Computed values

AuTlTe2 (I-4m2) by PBEsol => cell volume 228.6 Å³, number of formula units Z 2
hexagonal CoTe (#194) by LDA => cell volume (4 atoms) 64.72 Å³
rhombohedral Ba₂CuHg (#160) by r²SCAN => cell volume (hexagonal axes, 12 atoms) 487.9 Å³
orthorhombic MgAgTe₂ (#38) by PET-MAD-S 1.6 (machine-learned potential) => cell volume 220.3 Å³, number of formula units Z 2, volume per atom 27.54 Å³
hexagonal FeSe (#194) by PBE => cell volume 64.23 Å³, number of formula units Z 2
tetragonal TiMo₃C₂N₂ (#139) by PET-MAD-S 1.6 (machine-learned potential) => cell volume 161.7 Å³, number of atoms in the cell 16
orthorhombic CuRhSnSe₄ (#74) by r²SCAN => cell volume 609.4 Å³, number of formula units Z 4
Mn2Sn (P4/nmm) by r²SCAN (remark: doubtful) => cell volume (6 atoms) 111.4 Å³